First-principles data

Compound, Symmetry, Case, Method, Result
In3AlSb4, I-42m, "neutral vacant Al site, Al-rich limit", r2SCAN+rVV10, ΔE_f without atomic relaxation 3.20 eV
Y3Ag2Al7, R-3m, "neutral vacant Y site, Y-rich growth conditions, 6c site at fractional coordinates (0, 0, 0.14)", r²SCAN, ΔE_f without atomic relaxation 3.22 eV; ΔM_tot 0.0 μ_B
SO3, P21/c, "neutral vacant S site, S-rich limit", r2SCAN+rVV10, ΔE_f without atomic relaxation 11.96 eV; ΔM_tot 0.0 μ_B
SrRh6Sn3Sb, P-6m2, "neutral vacant Rh site, 3k site at (0.21, 0.79, 0.5), Rh-rich conditions", r²SCAN, ΔE_f without atomic relaxation 0.91 eV; ΔM_tot 0.0 μ_B
SmTe3, Cmcm, "neutral Sm vacancy, Sm-rich", r2SCAN+rVV10, ΔE_f without atomic relaxation 6.68 eV
Ca11Al14O32, C2, "neutral O vacancy, site 4c at 0.22 0.3 0.63, O-rich", r²SCAN, ΔE_f without atomic relaxation 6.16 eV; ΔM_tot 0.0 μ_B
YSc3O6, P21/m, "neutral vacant Y site, Y-rich limit", r²SCAN, ΔE_f without atomic relaxation 15.23 eV
Sc7CBr12, R3, "neutral vacant Sc site, Wyckoff 3a, (x, y, z) = (0, 0, 0), Sc-rich chemical potentials", r2SCAN+rVV10, ΔE_f without atomic relaxation 1.52 eV; ΔM_tot 1 μ_B
CaRh3B2, P6/mmm, "neutral vacant Rh site, Rh-rich limit", r²SCAN, ΔE_f without atomic relaxation 3.24 eV; ΔM_tot 0.0 μ_B
CaPtGa2, Cmcm, "neutral vacant Ca site, Ca-rich limit", r²SCAN, ΔE_f without atomic relaxation 3.04 eV; ΔM_tot 0.0 μ_B
Rb2AgTaS4, Fddd, "neutral vacant Rb site, Rb-rich limit", r2SCAN+rVV10, ΔE_f without atomic relaxation 4.23 eV
KNO2, Cm, "neutral N vacancy, N-rich", r²SCAN, ΔE_f without atomic relaxation 4.49 eV; ΔM_tot 1 μ_B
Ag2B2SeS3, C2, "neutral vacant Ag site, Ag-rich limit", r²SCAN, ΔE_f without atomic relaxation 0.69 eV
YFe4Ge2, P42/mnm, "neutral Fe vacancy, Fe-rich", r²SCAN, ΔE_f without atomic relaxation 1.47 eV; ΔM_tot -2.1 μ_B